First-principles data

compound & space group & method & result \\
\hline
rhombohedral cesium scandium titanium sulfide (Cs3Sc3TiS8) & R-3m, No. 166 & r2SCAN+rVV10 & Sc quadrupolar coupling constant CQ (absolute value) 4.35 MHz; Sc NQR frequency ν_NQR (highest line) 0.846 MHz; electric field gradient (EFG) Vzz at titanium nuclei 0.27 ×10²¹ V/m²; EFG asymmetry parameter η at the Ti site 0.00; Ti quadrupolar coupling constant CQ (absolute value) 1.62 MHz; Ti NQR frequency ν_NQR (highest line) 0.347 MHz \\
triclinic C14H15ClN2O & P-1, No. 2 & r2SCAN+rVV10 & Cl quadrupolar coupling constant CQ (absolute value) 5.27 MHz; Cl NQR frequency ν_NQR (highest line) 2.79 MHz \\
monoclinic cesium cobalt rhodium chloride (CsCoRhCl6) & C2, No. 5 & r2SCAN+U+rVV10 & Co quadrupolar coupling constant CQ (absolute value) 85.7 MHz; Co NQR frequency ν_NQR (highest line) 18.4 MHz; electric field gradient (EFG) Vzz at rhodium nuclei 1.03 ×10²¹ V/m²; EFG asymmetry parameter η at the Rh site 0.16 \\
hexagonal CsCaCO3F & P-62m, No. 189 & DFT-r2SCAN & Ca quadrupolar coupling constant CQ (absolute value) 1.19 MHz; Ca NQR frequency ν_NQR (highest line) 0.252 MHz; electric field gradient (EFG) Vzz at fluorine nuclei 1.84 ×10²¹ V/m²; EFG asymmetry parameter η at the F site 0.15 \\
SrIn2(P2O7)2 & C2/c & DFT-r2SCAN & In quadrupolar coupling constant CQ (absolute value) 70.5 MHz; In NQR frequency ν_NQR (highest line) 11.7 MHz \\
hexagonal strontium palladium arsenide (SrPdAs) & P6_3/mmc, No. 194 & DFT-r2SCAN & As quadrupolar coupling constant CQ (absolute value) 89.2 MHz; As NQR frequency ν_NQR (highest line) 44.6 MHz \\
tetragonal Sc-Pt-Ga compound Sc2PtGa2 & P4/mbm, No. 127 & DFT-r2SCAN & Ga quadrupolar coupling constant CQ (absolute value) 9.78 MHz; Ga NQR frequency ν_NQR (highest line) 5.34 MHz \\
orthorhombic CaCs2I3Br & Immm, No. 71 & r2SCAN+rVV10 & Ca quadrupolar coupling constant CQ (absolute value) 0.798 MHz; Ca NQR frequency ν_NQR (highest line) 0.169 MHz; electric field gradient (EFG) Vzz at bromine nuclei 7.88 ×10²¹ V/m²; EFG asymmetry parameter η at the Br site 0.36; Br quadrupolar coupling constant CQ (absolute value) 58.8 MHz; Br NQR frequency ν_NQR (highest line) 30.0 MHz \\
monoclinic barium gadolinium chloride (BaGd2Cl8) & C2/m, No. 12 & r2SCAN+rVV10 & Gd quadrupolar coupling constant CQ (absolute value) 228 MHz; Gd NQR frequency ν_NQR (highest line) 114 MHz \\
MgTiMo(PO4)3 & R3c & r2SCAN+U & Ti quadrupolar coupling constant CQ (absolute value) 0.901 MHz; Ti NQR frequency ν_NQR (highest line) 0.193 MHz; electric field gradient (EFG) Vzz at molybdenum nuclei 2.18 ×10²¹ V/m²; EFG asymmetry parameter η at the Mo site 0.00; Mo quadrupolar coupling constant CQ (absolute value) 1.16 MHz; Mo NQR frequency ν_NQR (highest line) 0.348 MHz \\
rhombohedral Tl2KAsCl6 & R-3, No. 148 & r2SCAN+rVV10 & Cl quadrupolar coupling constant CQ (absolute value) 23.7 MHz; Cl NQR frequency ν_NQR (highest line) 11.9 MHz \\
NiRu2Al3 & Cmmm & DFT-r2SCAN & Ru quadrupolar coupling constant CQ (absolute value) 19.0 MHz; Ru NQR frequency ν_NQR (highest line) 5.69 MHz \\
Ca2Ir3InGa4 & P-4m2 & DFT-r2SCAN & In quadrupolar coupling constant CQ (absolute value) 126 MHz; In NQR frequency ν_NQR (highest line) 21.1 MHz \\
monoclinic rubidium potassium indium fluoride (Rb2KInF6) & P2_1/c, No. 14 & DFT-r2SCAN & K quadrupolar coupling constant CQ (absolute value) 0.487 MHz; K NQR frequency ν_NQR (highest line) 0.259 MHz; electric field gradient (EFG) Vzz at indium nuclei 0.53 ×10²¹ V/m²; EFG asymmetry parameter η at the In site 0.76; In quadrupolar coupling constant CQ (absolute value) 9.91 MHz; In NQR frequency ν_NQR (highest line) 1.57 MHz \\
rhombohedral magnesium nickel germanide (Mg2Ni3Ge) & R-3m, No. 166 & DFT-r2SCAN & Ni quadrupolar coupling constant CQ (absolute value) 13.4 MHz; Ni NQR frequency ν_NQR (highest line) 7.67 MHz; electric field gradient (EFG) Vzz at germanium nuclei -9.52 ×10²¹ V/m²; EFG asymmetry parameter η at the Ge site 0.00; Ge quadrupolar coupling constant CQ (absolute value) 45.1 MHz; Ge NQR frequency ν_NQR (highest line) 7.52 MHz \\
orthorhombic calcium aluminum boride (CaAlB14) & Imma, No. 74 & DFT-r2SCAN & Al quadrupolar coupling constant CQ (absolute value) 13.8 MHz; Al NQR frequency ν_NQR (highest line) 3.75 MHz \\